DFT results

crystal  space group  theory  result
body-centered cubic sodium  -  r2SCAN  interband ε2 (3 eV) 0.12; interband ε2 (5 eV) 0.04
CuZnS2  P-4m2  r2SCAN  interband ε2 (0.5 eV) 28; interband ε2 (0.75 eV) 15; interband ε2 (1 eV) 6.2; interband ε2 (1.25 eV) 2.4; interband ε2 (1.5 eV) 0.88; interband ε2 (2 eV) 0.86
La2Ag2Zn3  C2/m  r2SCAN  interband ε2 (0.5 eV) 92; interband ε2 (0.75 eV) 76; interband ε2 (1 eV) 54; interband ε2 (1.25 eV) 34; interband ε2 (1.5 eV) 27; interband ε2 (2 eV) 14
CaSn2Bi  P4/mmm  r²SCAN+rVV10  interband ε2 (3 eV) 8.0; interband ε2 (5 eV) 5.2
ZrCo4Rh  F-43m  r2SCAN  interband ε2 (0.5 eV) 101; interband ε2 (0.75 eV) 75; interband ε2 (1 eV) 82; interband ε2 (1.25 eV) 46; interband ε2 (1.5 eV) 36; interband ε2 (2 eV) 20
SrCaRhZn  R3m  r²SCAN+rVV10  interband ε2 (3 eV) 6.8; interband ε2 (5 eV) 2.0
Ag5In3  Cmmm  r2SCAN  interband ε2 (0.5 eV) 104; interband ε2 (0.75 eV) 69; interband ε2 (1 eV) 40; interband ε2 (1.25 eV) 28; interband ε2 (1.5 eV) 19; interband ε2 (2 eV) 13
Ti6BP2  P-62m  r2SCAN  interband ε2 (0.5 eV) 47; interband ε2 (0.75 eV) 41; interband ε2 (1 eV) 38; interband ε2 (1.25 eV) 36; interband ε2 (1.5 eV) 33; interband ε2 (2 eV) 24
ScHfGa4  Immm  r2SCAN  interband ε2 (3 eV) 20; interband ε2 (5 eV) 13
BaIr2Zn  R-3m  r2SCAN  interband ε2 (0.5 eV) 97; interband ε2 (0.75 eV) 60; interband ε2 (1 eV) 25; interband ε2 (1.25 eV) 15; interband ε2 (1.5 eV) 11; interband ε2 (2 eV) 9.4
Hf3InCN  P-3m1  r2SCAN  interband ε2 (3 eV) 14; interband ε2 (5 eV) 7.8
La6Zn5Sb  Cmmm  r2SCAN  interband ε2 (3 eV) 11; interband ε2 (5 eV) 5.5
Y3Au2Sn4  C2/m  r2SCAN  interband ε2 (3 eV) 16; interband ε2 (5 eV) 7.8
LaAu6Zn6  Immm  r2SCAN  interband ε2 (3 eV) 8.4; interband ε2 (5 eV) 5.7
Sc2PdAl  P4/mmm  r2SCAN  interband ε2 (3 eV) 11; interband ε2 (5 eV) 11
Sc8C3S4F  R-3m  r2SCAN  interband ε2 (3 eV) 5.8; interband ε2 (5 eV) 7.2
CaZn2Al3  P6/mmm  r2SCAN  interband ε2 (3 eV) 14; interband ε2 (5 eV) 3.6
Nb2VRu5  Pbam  r2SCAN  interband ε2 (0.5 eV) 71; interband ε2 (0.75 eV) 56; interband ε2 (1 eV) 45; interband ε2 (1.25 eV) 35; interband ε2 (1.5 eV) 35; interband ε2 (2 eV) 39
HfAuZn  P-6m2  r2SCAN  interband ε2 (3 eV) 11; interband ε2 (5 eV) 8.1
Sr3Y3ScTe8  R-3m  r²SCAN+rVV10  interband ε2 (0.5 eV) 3.8; interband ε2 (0.75 eV) 1.4; interband ε2 (1 eV) 0.54; interband ε2 (1.25 eV) 0.44; interband ε2 (1.5 eV) 0.74; interband ε2 (2 eV) 1.1
LaAu2Ga3  P6/mmm  r2SCAN  interband ε2 (3 eV) 13; interband ε2 (5 eV) 6.3
La2ScPt3Sn4  P-4m2  r2SCAN  interband ε2 (3 eV) 11; interband ε2 (5 eV) 8.5
PuAu2Zn3  P6/mmm  r2SCAN  interband ε2 (0.5 eV) 80; interband ε2 (0.75 eV) 55; interband ε2 (1 eV) 41; interband ε2 (1.25 eV) 32; interband ε2 (1.5 eV) 22; interband ε2 (2 eV) 15
Rh4Ga3Sn  I4/mmm  r2SCAN  interband ε2 (0.5 eV) 20; interband ε2 (0.75 eV) 13; interband ε2 (1 eV) 15; interband ε2 (1.25 eV) 17; interband ε2 (1.5 eV) 16; interband ε2 (2 eV) 15
Pd12CuIn3  P4/mmm  r2SCAN  interband ε2 (3 eV) 9.8; interband ε2 (5 eV) 5.7
CaIn  I4/mmm  r2SCAN  interband ε2 (3 eV) 8.3; interband ε2 (5 eV) 4.6
CaScAl4  F-43m  r2SCAN  interband ε2 (3 eV) 17; interband ε2 (5 eV) 6.9
Ti5MnCo4  P4/mmm  r2SCAN  interband ε2 (0.5 eV) 49; interband ε2 (0.75 eV) 21; interband ε2 (1 eV) 15; interband ε2 (1.25 eV) 15; interband ε2 (1.5 eV) 19; interband ε2 (2 eV) 23
Ca3Ga2Si2  C2/m  r2SCAN  interband ε2 (3 eV) 14; interband ε2 (5 eV) 7.1
La2RhIrGe2  Pmc21  r2SCAN  interband ε2 (3 eV) 11; interband ε2 (5 eV) 11
Ho3Ni6Al2  Im-3m  r2SCAN  interband ε2 (3 eV) 9.7; interband ε2 (5 eV) 6.3
Ca4AuIn  P21/m  r2SCAN  interband ε2 (0.5 eV) 80; interband ε2 (0.75 eV) 45; interband ε2 (1 eV) 28; interband ε2 (1.25 eV) 22; interband ε2 (1.5 eV) 18; interband ε2 (2 eV) 11